Calculated properties

Compound & Space group & Functional & Result \\
\hline
Na$_{2}$LiN$_{3}$O$_{9}$ & Cc, #9 & DFT (r2SCAN) & unit-cell volume 679.8 Å³; number of formula units Z 4; volume per atom 11.33 Å³ \\
Cs$_{4}$PbCl$_{6}$ (cesium lead chloride) & R$\bar{3}$c, #167 & PET-OMAD-S (machine-learned potential) & unit cell volume (hexagonal axes) 2426 Å³; number of atoms in the cell 66; volume per atom 36.76 Å³ \\
rock-salt SrS & - & DFT (r2SCAN) & unit cell volume (Z = 4) 220.7 Å³ \\
RbBaBr3 & Pmmn & DFT (PBEsol) & cell volume 388.4 Å³; number of formula units Z 2; volume per atom 38.84 Å³ \\
Y$_{4}$Ru$_{2}$Ag intermetallic & R$\bar{3}$m, #166 & PET-OMat-S (machine-learned potential) & unit cell volume (hexagonal axes) 491.4 Å³; number of formula units Z 3 \\
MnRhIrSi (manganese rhodium iridium silicide) & F$\bar{4}$3m, #216 & DFT (r2SCAN) & conventional cell volume 212.4 Å³; number of formula units Z 4 \\
HgCd$_{2}$Se$_{2}$Te & Imm2, #44 & PET-OMAD-S (machine-learned potential) & volume of the conventional unit cell 363.3 Å³; number of formula units Z 2 \\
Sc$_{8}$RuCu$_{2}$ intermetallic & C2/m, #12 & r2SCAN+SOC & unit cell volume 444.8 Å³; number of formula units Z 2 \\
Ru$_{2}$Ti$_{3}$Al intermetallic & Amm2, #38 & PET-OMat-S (machine-learned potential) & volume of the conventional unit cell 182.1 Å³; number of formula units Z 2; volume per atom 15.18 Å³ \\
In$_{6}$SnO$_{14}$H$_{7}$ & P1, #1 & DFT (r2SCAN) & unit cell volume 570.1 Å³; number of formula units Z 2; volume per atom 10.18 Å³ \\
Ga$_{2}$InAsSb$_{2}$ & I$\bar{4}$m2, #119 & DFT (r2SCAN) & cell volume V 343.4 Å³; number of formula units Z 2; volume per atom 28.61 Å³ \\
PtHg intermetallic & P6/mmm, #191 & DFT (r2SCAN) & unit-cell volume 124.5 Å³; number of formula units Z 3 \\
Pd$_{3}$Hg$_{4}$ intermetallic & Immm, #71 & DFT (PBEsol) & volume of the conventional unit cell 248.9 Å³; number of formula units Z 2 \\
TlMgTeI & P3m1 & r2SCAN+rVV10 & volume of the conventional unit cell 148.2 Å³; number of atoms in the cell 4; volume per atom 37.06 Å³ \\
Pb$_{2}$CdTe$_{3}$ (lead cadmium telluride) & Immm, #71 & PET-OMat-S (machine-learned potential) & volume of the conventional unit cell 398.9 Å³; number of formula units Z 2; volume per atom 33.25 Å³ \\
In2PSb & C2/m & optB86b-vdW & unit cell volume (8 atoms) 196.5 Å³ \\
GeSb2S2Te2 & Imm2 & DFT (PBEsol) & cell volume 381.8 Å³; number of formula units Z 2; volume per atom 27.27 Å³ \\
MoF$_{3}$ (molybdenum fluoride) & C2/m, #12 & rVV10 & volume of the conventional unit cell (Z = 4) 192.8 Å³; volume per atom 12.05 Å³ \\
SrAl$_{3}$Ge$_{2}$ (strontium aluminum germanide) & P$\bar{3}$m1, #164 & DFT (r2SCAN) & cell volume V (Z = 11) 1466 Å³ \\
CuAu3Te2 & R-3m & r2SCAN+rVV10 & unit cell volume (hexagonal axes, Z = 3) 482.9 Å³; volume per atom 26.83 Å³ \\
β-tin Ge & - & DFT (PBEsol) & volume of the unit cell (4 atoms) 73.36 Å³ \\
ErRu2Si2 & I4/mmm, no. 139 & DFT (PBEsol) & cell volume (10 atoms) 162.4 Å³ \\
Y$_{2}$CuAu$_{3}$ intermetallic & P4mm, #99 & DFT (r2SCAN) & volume of the conventional unit cell (6 atoms) 120.9 Å³; volume per atom 20.15 Å³ \\
AgLaCoAl$_{2}$ intermetallic & P4/mmm, #123 & DFT (LDA) & unit-cell volume 96.21 Å³; number of atoms in the cell 5; volume per atom 19.24 Å³ \\